## ScMgNO [No. 123]
r²SCANh results
calculated widest gap near the Fermi level: 1.923 eV
calculated gap between filled and empty levels: 1.923 eV

## Ba3Sb2S7 [No. 15], (001)-oriented surface
r²SCAN+rVV10 results
surface ionization energy: 4.8 eV

## Si2SeS3 [I41/acd]
HSE06 results
calculated band gap: 3.5 eV

## AuRaSeF [No. 129], biaxially strained by -1% in the (110) plane
PBEsol results
remark: without LO-TO splitting
top optical phonon: 245 cm-1

## ZnAu5Ca6 [No. 71]
r2SCAN results
energy of formation: -0.7 eV/atom

## BiAg2SbS4 [No. 74], V(Bi) defect
r²SCAN with HSE06 band edges results
remark: By its imaginary polar vibration the perfect crystal would distort at 0 K, and these numbers are for the undistorted form
transition level above valence band (0/-1): 0.00 eV
transition level below conduction band (0/-1): 1.01 eV
transition level above valence band (-1/-2): 0.00 eV
transition level below conduction band (-1/-2): 1.01 eV
transition level above valence band (-2/-3): 0.01 eV
transition level below conduction band (-2/-3): 1.00 eV

## Ti5WMn6 [Cmmm]
r2SCAN results
electrons per atom (filled shells, Ti 3d): 3.0
band centre from the Fermi level (filled shells, Ti 3d): -1.79 eV
electrons per atom (filled shells, W 5d): 5.0
band centre from the Fermi level (filled shells, W 5d): -2.93 eV
electrons per atom (filled shells, Mn 3d): 6.0
band centre from the Fermi level (filled shells, Mn 3d): -1.72 eV

## HgBaSe2 [No. 38], -1% [100] uniaxial strain
r2SCAN results
energy relative to the unstrained cell: 0.517 meV/atom
uniaxial stress, positive in tension: -0.518 GPa

## Bi2O2Se [No. 71]
vdW-DF3-opt2 results
lowest optical phonon at the zone centre (negative if imaginary): -56.53 cm⁻¹

## CsTi2Cl7 [P2/c], at 600 K
r²SCAN+U+rVV10 results
lattice thermal conductivity: 0.57 W/(m K)
isotopically pure lattice thermal conductivity: 0.58 W/(m K)
lattice thermal conductivity in 100 nm grains: 0.53 W/(m K)
lattice thermal diffusivity: 0.37 mm²/s
isochoric heat capacity: 1.57 MJ/(m³ K)
heat capacity weighted anharmonic linewidth percent of frequency: 6.6

## tetragonal iron platinum (001)/cubic LaMg2(100) junction
r²SCAN+rVV10 results
work of separation: 3.60 J/m²
shortest distance across: 2.58 Å
contact potential: 1.98 eV

## ZnIn2Te3Se [P1], self-trapped hole
r²SCAN+rVV10 results
remark: no self-trapped carrier was found
trapping energy: 0.00 eV

## Ag2PdNiO4 [No. 10], biaxially strained by +1% in the (001) plane
PBEsol results
volume: 12 Å³/atom

## GaPtY [No. 62]
r2SCAN results
unscreened plasma energy of free electrons: 4.09 eV
least unscreened plasma energy over polarisations: 3.40 eV
lowest plasmon: 14.25 eV
plasmonic quality −ε1/ε2 at 633 nm: 0.16
sunlight absorbed by an opaque piece: 42 %
daylight through a 10 nm film: 36 %

## Mn3MgTe4 [No. 115]
HSE06 results
calculated band gap: 3.0 eV

## Zn2Co2La2C [No. 12]
r2SCAN results
volume: 19 Å³/atom

## InNiTb [No. 189]
r2SCAN results
bulk modulus: 93 GPa

## YP5 [No. 11]
HSE06 with spin–orbit coupling results
undoped Seebeck coefficient (600 K): -215 μV/K
undoped Seebeck coefficient (900 K): -199 μV/K

## YSc2N3 [P-3m1], Zr on Y's site, in the growth that favours it most
r²SCAN with HSE06 band edges results
remark: Its formation energy is below zero at every Fermi level, so either the crystal takes up this defect in bulk, or a competing phase that would limit it isn't listed
formation energy with Fermi level at valence band top (charge +1): -1.38 eV
formation energy with Fermi level at valence band top (charge 0): -0.47 eV

## Pb2ZrSnO6 [Pmm2], +2% biaxial strain in the (001) plane, other dimensions held
WC results
energy relative to the unstrained cell: 11.62 meV/atom
mean in-plane stress, positive in tension: 6.191 GPa

## PbC2O4 [No. 2]
r²SCAN+rVV10 and r²SCAN results
strongest infrared line: 1605 cm-1
strongest infrared line's intensity: 2004 km/mol
total infrared intensity: 4764 km/mol
highest polar longitudinal frequency: 1703 cm-1

## Pt2Al3Si [Cmc21], (311) surface
r2SCAN results
surface energy: 1.3 J/m2

## Ga2PtIrCa [No. 129]
r2SCAN results
states at the Fermi level per eV per atom of its element (Ca 3d): 0.24
states at the Fermi level per eV per atom of its element (Ir 5d): 0.32
states at the Fermi level per eV per atom of its element (Pt 5d): 0.23
states at the Fermi level per eV per atom of its element (Ga 4s): 0.069
states at the Fermi level per eV per atom of its element (Ga 4p): 0.37

## Y4GaAsSe2 [P2/m]
r2SCAN results
plasma frequency: 2.38 eV
rms Fermi velocity: 5.22 ×10⁵ m/s
resistivity times mean free path: 47.2 ×10⁻¹⁶ Ω m²
lowest plasma frequency: 2.23 eV
highest plasma frequency: 2.52 eV
resistivity times mean free path along best axis: 41.7 ×10⁻¹⁶ Ω m²

## SrRbBr3 [No. 148]
r²SCAN+rVV10 results
electrons per atom (filled shells, Rb 4p): 6.0
band centre from the valence band top (filled shells, Rb 4p): -8.68 eV
electrons per atom (filled shells, Br 4p): 5.8
band centre from the valence band top (filled shells, Br 4p): -0.62 eV

## SnAg2TeSe2 [No. 36]
r²SCAN+rVV10 results
hole mass (along c): 0.55 m_e
hole mass (along b): 0.66 m_e
hole mass (along a): 1.8 m_e

## ZrYSb2 [No. 166]
r²SCAN+rVV10 results
reflectance (450 nm): 40 %
reflectance (550 nm): 40 %
reflectance (633 nm): 40 %
reflectance (650 nm): 40 %

## Al2Au2MgLa [No. 164]
r2SCAN results
width of hyperbolic range: 0.00 eV
mean interband ε2 from 800 to 2500 nm: 28

## SrBaAs [No. 11]
r²SCAN+rVV10 results
remark: elastically unstable
elastic constant (C44): 12.2 GPa
elastic constant (C55): 2.3 GPa
elastic constant (C66): -2.0 GPa
elastic constant (C15): 0.5 GPa
elastic constant (C25): -0.9 GPa
elastic constant (C35): -1.0 GPa

## ordered BeSe0.5S0.5 [No. 122]
r2SCAN results
electrons per atom (filled shells, Se 4p): 4.3
band centre from the valence band top (filled shells, Se 4p): -2.46 eV
electrons per atom (filled shells, S 3p): 4.5
band centre from the valence band top (filled shells, S 3p): -3.17 eV

## La2Co3O7 [P21]
r2SCAN results
density: 5.68 g/cm³
energy above competing phases: 95 meV/atom
cohesive energy: 5.73 eV/atom

## ZnLi4N2 [No. 166]
MS1 results
energy of formation: -0.4 eV/atom